Calculations on hafnium molybdenum carbide (Hf₃MoC₄) (Pmmm) with DFT (PBEsol) yield a volume of 11.6 Å³/atom.
Calculations on TiP₂S₆ (P4₂/m) with DFT (r2SCAN) yield an energy above hull of 81 meV/atom, a cohesive energy of 3.86 eV/atom and a density of 2.38 g/cm³.
Calculations on MgPtCuZn (F-43m) with DFT (r2SCAN) yield a states at Fermi level with spin-orbit coupling of 0.30 per eV per atom and a cohesive energy with spin-orbit coupling of 3.49 eV/atom.
With DFT (r2SCAN), we obtain for calcium aluminum silicide (Ca₂AlSi₂) (Immm) a unscreened plasma energy of free electrons of 3.98 eV, a least unscreened plasma energy over polarisations of 1.98 eV, a lowest plasmon of 13.76 eV, a sunlight absorbed by an opaque piece of 50 % and a width of hyperbolic range of 0.53 eV.
With r2SCAN+rVV10, we obtain for NiSi₃P₄ (I4̄2m) an energy of formation of -0.29 eV/atom.
Calculations on C₁₄H₁₄CuN₄O₈ (P1̄) with hybrid DFT (HSE06) yield a calculated least direct gap of 4.36 eV.
With DFT (r2SCAN), we obtain for the Sc-Pd-Sn compound ScPdSn (P6̄2m) a states at the Fermi level per eV per atom of its element (Sc 3d) of 0.84, a states at the Fermi level per eV per atom of its element (Pd 4d) of 0.35, a states at the Fermi level per eV per atom of its element (Sn 5s) of 0.021 and a states at the Fermi level per eV per atom of its element (Sn 5p) of 0.45.
With r2SCAN+rVV10, we obtain for C₁₆H₁₆BrNO₄ (Cc) a quadrupole coupling size (Br) of 557 MHz and a highest NQR line (Br) of 279 MHz.
Calculations on Sr₂BN₂F (210) (Pnma) (N-terminated, with F beneath, from the bulk band edges) with DFT (r2SCAN) yield a surface ionization energy of 4.01 eV.
Calculations on scandium gallium aluminum nitride (Sc₂GaAlN₄) (P4/mmm) with r2SCAN50 yield a calculated smallest direct gap of 4.906 eV.
Calculations on Bi vacancy in SrBiO2Br (Cmcm) with r2SCAN with HSE06 band edges yield a zero phonon line (electron capture at charge -2) of 1.88 eV, a relaxation energy (electron capture at charge -2) of 0.89 eV, a mean phonon energy (electron capture at charge -2) of 39 meV, a lower bound on the Huang Rhys factor (electron capture at charge -2) of 22.8, a classical barrier to nonradiative capture (electron capture at charge -2) of 0.28 eV and an emission peak if radiative (electron capture at charge -2) of 0.99 eV.
Calculations on the Zn-Ga compound ZnGa₂ (I4/mmm) with DFT (r2SCAN) yield a plasma frequency of 11.89 eV, a rms Fermi velocity of 16.1 ×10⁵ m/s, a resistivity times mean free path of 5.82 ×10⁻¹⁶ Ω m², a lowest plasma frequency of 11.61 eV, a highest plasma frequency of 12.03 eV and a resistivity times mean free path along best axis of 5.81 ×10⁻¹⁶ Ω m².
With DFT (r2SCAN), we obtain for Li3CuB3O7 (P-1) an electron density of states mass of 27 m_e, an effective density of conduction states at 300 K of 3.5e+21 per cm³, a distance to the next conduction band of its spin of 0.00 eV, a hole mass of 31 m_e, a hole density of states mass of 16 m_e and an effective density of valence states at 300 K of 1.5e+21 per cm³.
Calculations on Ni3P (I-4) with PET-OMat, Reuss's bound at 300 K, on a structure that the potential relaxed and DFT didn't yield a bulk modulus of 197 GPa. Measurements on it find a bulk modulus of 195 GPa (schreibersite, 298 K, isothermal, third-order Birch-Murnaghan fit, powder and single-crystal data, synchrotron XRD compression).
With r2SCAN + SOC, we obtain for conduction electrons in ordered Mg₀.₂Cd₀.₈Te (I4̄m2) a Seebeck coefficient at 600 K (doping 1e+18 per cm³) of -314 μV/K, a Seebeck coefficient at 600 K (doping 1e+19 per cm³) of -140 μV/K and a Seebeck coefficient at 600 K (doping 1e+20 per cm³) of -41 μV/K.
With DFT (r2SCAN), we obtain for the Ag-Zn-Ga compound Ag₂Zn₂Ga (P4/mbm) a width of hyperbolic range of 0.00 eV and a mean interband ε2 from 800 to 2500 nm of 71.
Calculations on the Cu_La defect in CuLa₃SiS₇ (P6₃) with hybrid DFT (HSE06) (remark: further charges may be stable) yield a transition level above valence band (-1/-2) of 0.86 eV and a transition level below conduction band (-1/-2) of 1.82 eV.
Calculations on silver zinc fluoride (Ag₃ZnF₇) (Cm) with DFT (r2SCAN) yield a spontaneous polarisation of 5.6 μC/cm², a switching barrier upper bound of 0.1 meV/atom, a polar well depth upper bound of 0.1 meV/atom and a non-polar reference's energy above the crystal of 0.1 meV/atom.
With DFT (r2SCAN), we obtain for gallium telluride (Ga₇Te₁₀) (R32) (remark: signs depend on the cell's orientation) a second-harmonic coefficient (d11) of -32.6 pm/V.
With DFT (r2SCAN), we obtain for CDO-type zeolite SiO2 (Cmcm) a mean electron mass of 0.63 m_e. In experiments on SiO2 (amorphous), the electron mass is 0.5 m_e (film, tunnelling effective mass, thermally grown thin oxide, Fowler-Nordheim tunnelling).
With DFT (r2SCAN), we obtain for AgBi2Sb (Pmmm) a volume of 29.1 Å³/atom.
With DFT (r2SCAN), we obtain for NbWMo2 (F-43m) a states at the Fermi level per eV per atom of its element (Nb 4d) of 0.28, a states at the Fermi level per eV per atom of its element (W 5d) of 0.41 and a states at the Fermi level per eV per atom of its element (Mo 4d) of 0.44.
With DFT (r2SCAN), we obtain for HfCaGe₂O₇ (C2) a field gradient Vzz (Ca) of 5.51 ×10²¹ V/m², a field gradient's asymmetry (Ca) of 0.61, a quadrupole coupling size (Ca) of 5.44 MHz, a highest NQR line (Ca) of 1.12 MHz, a field gradient Vzz (Hf) of -14.3 ×10²¹ V/m² and a field gradient's asymmetry (Hf) of 0.69.
With DFT (r2SCAN), we obtain for yttrium bismuth molybdenum oxide (YBiMoO₆) (P3̄1c) an energy above hull of 144 meV/atom, a cohesive energy of 5.57 eV/atom, a density of 6.46 g/cm³ and a formation energy with spin-orbit coupling of -2.277 eV/atom.
Calculations on ordered In₀.₂₅Ga₀.₇₅S (P3m1) with hybrid DFT (HSE06) yield a calculated band gap of 2.19 eV.
Calculations on NS (P21/c) with PET-OMat-S+D3(BJ) (machine-learned potential) yield a volume of 16.9 Å³/atom.
Calculations on the Rh-Ir-Cu compound Rh₄IrCu (C2/m) with DFT (r2SCAN) yield a net spin moment (with spin-orbit coupling) of 1.37 μB per formula unit.
Calculations on calcium silver silicide (Ca₆AgSi₂) (Immm) with DFT (r2SCAN) yield a magnetisation of 0.019 T and a spin polarisation at Fermi level of 48 %.
With DFT (r2SCAN), we obtain for the Tb-Pt-In compound TbPt₄In (F4̄3m) an interband ε2 (0.5 eV) of 82, an interband ε2 (0.75 eV) of 37, an interband ε2 (1 eV) of 29, an interband ε2 (1.25 eV) of 27, an interband ε2 (1.5 eV) of 29 and an interband ε2 (2 eV) of 27.
With HSE06 + SOC, we obtain for calcium silver arsenide (CaAgAs) (P6̄2m) a undoped Seebeck coefficient (300 K) of 20 μV/K, a undoped Seebeck coefficient (600 K) of 18 μV/K and a undoped Seebeck coefficient (900 K) of 17 μV/K.
With DFT (PBEsol), we obtain for the Au-Ag-Cu-Sn compound AuAg₄CuSn₄ (Pm) (biaxially strained by -2% in the (001) plane) (remark: doubtful) a density of states within about 0.2 eV of the Fermi level of 0.331 states/eV per atom.
Calculations on CaB₄S₇ (Pmn2₁) (calculated at 300 K) with DFT (r2SCAN) yield a median speed (heat carriers along the worst direction) of 1.7 km/s and a median lifetime (heat carriers along the worst direction) of 3.0 ps.